DFT results

HfTiAu2 in P4mm, -2.25% biaxial strain in the (001) plane; PBEsol+DMFT; γ 5.488 mJ/(mol K²)
Al₉FeCa in P6₃/mmc; r2SCAN; energy above the hull (EAH) 15 meV atom⁻¹; cohesion energy 3.73 eV per atom; density of states at the Fermi level 0.29 per eV per atom; γ_bare 7.6 mJ/(mol K²); crystallographic density D_x 2.93 g/cc
ZrTiAu2Ge4 in P4mm; r2SCAN; energy above the hull (EAH) 113 meV atom⁻¹; cohesion energy 4.42 eV per atom; density of states at the Fermi level 0.40 per eV per atom; γ_bare 7.60 mJ/(mol K²); crystallographic density D_x 9.81 g/cc; ΔE_f with SOC -0.332 eV per atom
AuYSrSi₃ in Fmmm; r2SCAN; energy above the hull (EAH) 50 meV atom⁻¹; cohesion energy 4.61 eV per atom; density of states at the Fermi level 0.37 per eV per atom; γ_bare 5.22 mJ/(mol K²); crystallographic density D_x 5.87 g/cc; ΔE_f with SOC -0.735 eV per atom